Simulation summary

GeO2(10-11) (P3121)/HgCdO2(11-1) (C2/m) stack | r²SCAN+rVV10 with HSE06 band edges | valence offset (film less substrate) -2.14 eV | conduction offset (film less substrate) 1.44 eV
CuPN2(100) (I-42d)/K2S(111) (Fm-3m) stack | r²SCAN+rVV10 with HSE06 band edges | valence offset (film less substrate) 0.60 eV | conduction offset (film less substrate) 0.53 eV
F-43m NbFeSb(110) on Fddd Ag2SeO4(011) | r²SCAN+rVV10 with HSE06 band edges | valence offset (film less substrate) 1.09 eV | conduction offset (film less substrate) 0.311 eV
InGaO3(11-20) (P63/mmc)/Al2O3(100) (C2/m) stack | r²SCAN+rVV10 with HSE06 band edges | valence offset (film less substrate) -0.26 eV | conduction offset (film less substrate) -3.60 eV
R-3c Al2O3(01-12) on R-3 MgPdF6(01-12) | r²SCAN+rVV10 with HSE06 band edges | valence offset (film less substrate) 1.21 eV | conduction offset (film less substrate) 5.17 eV
C(111) (Fd-3m)/CuBS2(103) (I-42d) stack | r²SCAN+rVV10 with HSE06 band edges | valence offset (film less substrate) -0.599 eV | conduction offset (film less substrate) 1.97 eV
AgAlTe2(110) (I-42d)/AlSb(110) (F-43m) stack | r²SCAN+rVV10 with dielectric-dependent hybrid r²SCAN band edges (remark: not checked against measurements) | valence offset (film less substrate) -0.57 eV | conduction offset (film less substrate) 0.04 eV
RbO(011) (Immm)/BaZnO2(0001) (P3121) stack, fit 3 | r²SCAN+rVV10 with HSE06 band edges | valence offset (film less substrate) 1.12 eV | conduction offset (film less substrate) 0.640 eV